First-principles data

Crystal  Space group  Method  Result
PdLaCa$_{2}$Sr  P4/mmm, No. 123  r2SCAN  shear modulus G 15.9 GPa; tensile modulus 40.2 GPa; negative ratio of transverse to axial strain 0.27; crystal density 3.53 g/cm3; incompressibility K 28.1 GPa; universal anisotropy index A^U 0.29
PdIrV$_{2}$  P4/mmm, No. 123  r2SCAN  shear modulus G 110 GPa; tensile modulus 282 GPa; negative ratio of transverse to axial strain 0.28; crystal density 11.9 g/cm3; incompressibility K 213 GPa; universal anisotropy index A^U 0.81
Cu$_{6}$ZrY$_{2}$  P6/mmm, No. 191  r2SCAN  shear modulus G 22.4 GPa; tensile modulus 62.5 GPa; negative ratio of transverse to axial strain 0.39; crystal density 7.02 g/cm3; incompressibility K 91.5 GPa; universal anisotropy index A^U 0.29
Ti$_{4}$Ba$_{2}$O$_{9}$F$_{2}$  C2/m, No. 12  r2SCAN  shear modulus G 68.5 GPa; tensile modulus 176 GPa; negative ratio of transverse to axial strain 0.28; crystal density 4.97 g/cm3; incompressibility K 133 GPa; universal anisotropy index A^U 0.47
V$_{5}$Ta$_{9}$Ti$_{4}$Ge$_{6}$C$_{12}$  Cm, No. 8  r2SCAN  shear modulus G 134 GPa; tensile modulus 335 GPa
tetragonal TmCu₂Si₂  I4/mmm, #139  r2SCAN  shear modulus G 80.1 GPa; tensile modulus 199 GPa; negative ratio of transverse to axial strain 0.24; crystal density 7.70 g/cm3; incompressibility K 129 GPa; universal anisotropy index A^U 0.15
Ga$_{16}$Pd$_{7}$Hf$_{6}$  Fm$\bar{3}$m, No. 225  r2SCAN  shear modulus G 52.3 GPa; tensile modulus 139 GPa; negative ratio of transverse to axial strain 0.33; crystal density 10.3 g/cm3; incompressibility K 136 GPa; universal anisotropy index A^U 0.06
Li$_{2}$Hg$_{2}$O$_{4}$  P$\bar{1}$, No. 2  r2SCAN  shear modulus G 20 GPa; tensile modulus 54 GPa